DFT results

| Compound | Space group | Method | Result |
|---|---|---|---|
| C15 TaV2 | Fd-3m | r2SCAN | unit cell volume (Z = 8) 357.8 Å³ |
| Ge6SiC | P3m1, no. 156 | PBEsol | unit cell volume (Z = 1) 157.2 Å³ |
| AgHg2GaS4 | I-42m | PET-OMAD-S (machine-learned potential) | volume of the conventional unit cell 369.1 Å³; number of atoms in the cell 16 |
| LaCu5F8 | I-4m2, no. 119 | PET-MAD-S 1.6 (machine-learned potential) | unit cell volume 429.8 Å³; number of atoms in the cell 28 |
| Pb2H3I | P-3m1, no. 164 | PET-OMat-S (machine-learned potential) | volume of the conventional unit cell 116.6 Å³; number of formula units Z 1; volume per atom 19.43 Å³ |
| Hf2Te5 | P2_1/m, no. 11 | r²SCAN+rVV10 | cell volume V 444.2 Å³; number of formula units Z 2 |
| zinc silicate | I-42d, no. 122 | r2SCAN | unit cell volume 316.8 Å³; number of atoms in the cell 28 |
| ReIr2 | P6_3/mmc, no. 194 | r²SCAN+rVV10 | cell volume 85.56 Å³; number of formula units Z 2 |
| SrNbO3 | P4/mbm, no. 127 | PBEsol | conventional cell volume 128.9 Å³; number of atoms in the cell 10; volume per atom 12.89 Å³ |
| Ga4P2AsSb | P-4m2 | r2SCAN | cell volume V 182.7 Å³; number of formula units Z 1 |
| La5Si2O12 | C2/m, no. 12 | r2SCAN | cell volume (38 atoms) 545.3 Å³; volume per atom 14.35 Å³ |
| FePdB2 | Amm2, no. 38 | LDA | cell volume V 70.23 Å³; number of formula units Z 2 |
| KNaBa2Br6 | R3 | r2SCAN | unit cell volume (hexagonal axes) 1185 Å³; number of formula units Z 3; volume per atom 39.51 Å³ |
| Sr2CuZn | R3m | r2SCAN | volume of the unit cell (hexagonal axes) 394.0 Å³; number of atoms in the cell 12 |
| rocksalt lanthanum monoxide | Fm-3m, no. 225 | r2SCAN | unit-cell volume 136.5 Å³; number of atoms in the cell 8; volume per atom 17.06 Å³ |
| AgNiVF6 | P321, no. 150 | PBE+U | unit cell volume 352.1 Å³; number of atoms in the cell 27; volume per atom 13.04 Å³ |